Simulation summary

| crystal | space group | functional | remark | result |
|---|---|---|---|---|
| Pa1 Rb2 Te4 Th1 | P2/m, monoclinic | r2SCAN+rVV10 | - | volume of the unit cell 299.4 Å³; number of atoms in the cell 8; volume per atom 37.43 Å³ |
| Be1 Hg1 Te3 Zn1 | Cm, monoclinic | PBEsol | - | unit cell volume 332.6 Å³; number of formula units Z 2; volume per atom 27.72 Å³ |
| Cl1 O3 Rb1 U1 | P2_1/m, monoclinic | r2SCAN | - | volume of the unit cell 254.9 Å³; number of atoms in the cell 12 |
| Au1 Mg1 Pd1 Zn1 | F-43m, cubic | r2SCAN+SOC | - | unit-cell volume 247.2 Å³; number of atoms in the cell 16; volume per atom 15.45 Å³ |
| Al2 B2 O7 Pb1 | R32, rhombohedral | r2SCAN | - | cell volume V (hexagonal axes) 509.7 Å³; number of atoms in the cell 36 |
| antifluorite rubidium sulfide | Fm-3m, cubic | WC | - | volume of the unit cell (12 atoms) 454.1 Å³; volume per atom 37.84 Å³ |
| ZnInAsTe | R3m | r2SCAN | - | volume of the conventional unit cell (hexagonal axes, 12 atoms) 343.2 Å³ |
| CoRuPt2Ni4Si8 | Cm | r2SCAN | - | cell volume 414.9 Å³; number of atoms in the cell 32 |
| Au4 Nb7 Pd4 Pt12 | Cm, monoclinic | r2SCAN | - | unit cell volume 862.4 Å³; number of atoms in the cell 54 |
| MnCoF4 | Cmmm | PBEsol | - | cell volume (Z = 2) 144.5 Å³ |
| Pb4 S4 Sn1 Te1 | R3m, rhombohedral | r2SCAN+rVV10 | - | volume of the conventional unit cell (hexagonal axes, Z = 3) 816.6 Å³ |
| Co1 Ir1 Ni2 Si8 | C2/m, monoclinic | GFN1-xTB (tight binding) | doubtful: it relaxed to a cell whose proportions differ from the given one's by over 8% | unit cell volume 360.6 Å³; number of atoms in the cell 24; volume per atom 15.03 Å³ |
| PbSc2TiO6 | R32 | PBE | - | conventional cell volume (hexagonal axes) 394.4 Å³; number of formula units Z 3 |
| As2 Ba1 Na4 | R-3m, rhombohedral | PET-MAD-S 1.6 (machine-learned potential) | - | conventional cell volume (hexagonal axes) 567.2 Å³; number of atoms in the cell 21 |
| Ba1 Cl1 F1 | P4/nmm, tetragonal | optB88-vdW | - | unit-cell volume (6 atoms) 141.9 Å³ |
| Cl1 Cs1 I2 Ti1 | P4/mmm, tetragonal | SevenNet-l3i5 (machine-learned potential) | - | unit cell volume (5 atoms) 178.8 Å³; volume per atom 35.75 Å³ |
| Gd1 Mn1 O4 | I4_1/amd, tetragonal | r2SCAN+U | - | volume of the conventional unit cell 324.0 Å³; number of atoms in the cell 24; volume per atom 13.50 Å³ |
| Al1 Ga3 P3 Sb1 | Amm2, orthorhombic | PET-MAD-S 1.6 (machine-learned potential) | - | volume of the conventional unit cell 358.4 Å³; number of formula units Z 2 |
| Cu2 I5 Pt1 | I4/m, tetragonal | r2SCAN | - | unit cell volume (16 atoms) 465.8 Å³ |
| yttrium niobate (YNbO4) | Cmmm, orthorhombic | PBE | - | cell volume 162.1 Å³; number of formula units Z 2 |
| As1 Rh2 Sb1 Ti2 | P-4m2, tetragonal | HSE06 | - | unit cell volume (6 atoms) 105.6 Å³ |
| As1 In2 P1 | P-3m1, trigonal | r2SCAN | - | unit cell volume 354.9 Å³; number of formula units Z 4 |
| fcc copper | - | LDA | - | cell volume (4 atoms) 43.31 Å³ |
| tetragonal strontium zirconate | I4/mcm, tetragonal | PBE | - | volume of the conventional unit cell (Z = 4) 283.5 Å³; volume per atom 14.18 Å³ |
| Cs3SbAsCl9 | P3m1 | PET-OMat-S (machine-learned potential) | - | cell volume V (14 atoms) 482.4 Å³ |
| Hf4 Ni5 Sn4 | P-43m, cubic | r2SCAN | - | unit cell volume (13 atoms) 229.4 Å³ |
| Ag1 Ni2 Pb1 | I4/mmm, tetragonal | MACE-MPA-0 (machine-learned potential) | - | unit cell volume 125.4 Å³; number of formula units Z 2; volume per atom 15.68 Å³ |
| CaMgLuWO6 | Cm | r2SCAN+D3(BJ) | - | unit cell volume (Z = 2) 241.5 Å³ |
| Ni2 O7 Tl2 | Fd-3m, cubic | r2SCAN+U | - | conventional cell volume (88 atoms) 938.1 Å³ |
| 2H-silver | - | PBEsol | - | unit-cell volume (2 atoms) 33.30 Å³ |
| zinc-blende SnC | F-43m | PET-OMat-S (machine-learned potential) | - | volume of the unit cell 131.3 Å³; number of formula units Z 4; volume per atom 16.41 Å³ |
| magnesium sulfide (MgS) | F-43m, cubic | SCAN | - | cell volume V 179.7 Å³; number of atoms in the cell 8 |